Computed values

[r2SCAN] Co16 Fe1 Mo1 (No. 12): volume of the unit cell = 400.6 Å³, number of atoms in the cell = 36
[PBEsol] Bi1 Sb1 Te3 (No. 71): unit cell volume (20 atoms) = 634.1 Å³
[r2SCAN] Br5 Cu1 Na4 (No. 160): volume of the unit cell (hexagonal axes, Z = 3) = 942.9 Å³, volume per atom = 31.43 Å³
[LDA] B2 HfCo (No. 221) (remark: not the ground state): cell volume V (Z = 1) = 29.21 Å³, volume per atom = 14.60 Å³
[PBE+U] Eu1 F4 Ni1 (No. 36): unit cell volume = 337.2 Å³, number of atoms in the cell = 24
[r2SCAN] As2 In3 Sb1 (No. 186): conventional cell volume = 368.5 Å³, number of atoms in the cell = 12, volume per atom = 30.71 Å³
[r2SCAN] Sr2CoCuN (P4/mmm): volume of the conventional unit cell (5 atoms) = 102.0 Å³
[PET-OMAD-S (machine-learned potential)] Cd2 Hg1 S4 Zn1 (No. 156): unit cell volume = 187.6 Å³, number of atoms in the cell = 8
[PET-OMat-S (machine-learned potential)] fluorite-type LuH₂: unit-cell volume = 126.1 Å³, number of formula units Z = 4
[MACE-MPA-0 (machine-learned potential)] ordered HgSe₀.₅S₀.₅ (No. 115): conventional cell volume (4 atoms) = 116.3 Å³, volume per atom = 29.08 Å³
[PBEsol] Ca1 Hf1 Sb1 (No. 129): volume of the unit cell (6 atoms) = 152.3 Å³
[SevenNet-0 (machine-learned potential)] Ba2 O6 Sn1 Ti1 (No. 123): unit cell volume = 138.9 Å³, number of formula units Z = 1
[r2SCAN] monophosphate tungsten bronze W₄O₁₀(PO₄): unit cell volume = 1044 Å³, number of formula units Z = 4
[MACE-MPA-0 (machine-learned potential)] Co1 O6 Sc2 V1 (No. 146): unit cell volume (hexagonal axes) = 338.3 Å³, number of formula units Z = 3, volume per atom = 11.28 Å³
[rev-vdW-DF2] Co2 S1 Se2 (No. 166): unit cell volume (hexagonal axes, Z = 3) = 238.0 Å³
[PET-OMat-S (machine-learned potential)] MgCuAl2 (Cmcm): unit-cell volume (16 atoms) = 264.2 Å³
[r2SCAN] Hf1 Ir1 Ni1 (No. 11): cell volume V = 93.51 Å³, number of atoms in the cell = 6, volume per atom = 15.59 Å³
[PBEsol] Cs3 Sc8 Se16 Th3 (No. 156): unit-cell volume = 791.4 Å³, number of atoms in the cell = 30, volume per atom = 26.38 Å³
[MACE-MPA-0 (machine-learned potential)] Al1 Pt1 Ru1 (No. 63): unit-cell volume = 172.1 Å³, number of formula units Z = 4
[PET-OMat-S (machine-learned potential)] As2 In4 P1 Sb1 (No. 111): conventional cell volume = 244.0 Å³, number of atoms in the cell = 8, volume per atom = 30.50 Å³
[PBE+D3] alpha-B₆O: unit-cell volume (hexagonal axes) = 304.5 Å³, number of formula units Z = 6
[PBEsol] Fe1 Rh1 Zr2 (No. 123): unit cell volume = 65.42 Å³, number of formula units Z = 1
[r2SCAN] Li3 Pa1 S6 U2 (No. 12): conventional cell volume (24 atoms) = 496.8 Å³
[r2SCAN+U] Co7 F16 Sr1 (No. 225): conventional cell volume = 1052 Å³, number of formula units Z = 4